ZnLiGe (No. 187) by r²SCAN => cell volume V (9 atoms) 144.8 Å³, volume per atom 16.09 Å³
AgAuMg₂ (No. 225) by r2SCAN+SOC => cell volume V (Z = 4) 280.7 Å³, volume per atom 17.54 Å³
Hg₂Cd₂SSeTe₂ (No. 35) by LDA => cell volume V (16 atoms) 476.9 Å³
KAsN2 (Fd-3m) by PET-OMAD-S (machine-learned potential) => cell volume V (Z = 8) 540.3 Å³
AlYbLiF₆ (No. 163) by r²SCAN => cell volume V 214.7 Å³, number of formula units Z 2
CaZnSb2 (Pnma) by r2SCAN+rVV10 => cell volume V 406.4 Å³, number of formula units Z 4
IrLi₂TeSe₅ (No. 19) by r²SCAN => cell volume V (Z = 4) 762.5 Å³, volume per atom 21.18 Å³
ThCs₂Cl₆ (No. 164) by r2SCAN+rVV10 => cell volume V (9 atoms) 294.0 Å³
Mg15BeNb32O96 (C2) by r²SCAN => cell volume V 3260 Å³, number of atoms in the cell 288
Ir₂Rh₃Ni₂ (No. 2) by r²SCAN => cell volume V 91.42 Å³, number of formula units Z 1, volume per atom 13.06 Å³
Sn (No. 194) by MACE-MPA-0 (machine-learned potential) => cell volume V (8 atoms) 285.2 Å³
YCl (Pm-3m) by r2SCAN+D3(BJ) => cell volume V (2 atoms) 40.41 Å³
PtZrS₄ (No. 10) by PBE+D3(BJ) => cell volume V 118.3 Å³, number of formula units Z 1
NiTa₈ (No. 139) by r²SCAN => cell volume V (18 atoms) 310.0 Å³
AlGa₅Sb₅As (No. 156) by PBEsol => cell volume V 330.5 Å³, number of formula units Z 1
HfTaSi (Ima2) by r²SCAN => cell volume V (Z = 4) 205.5 Å³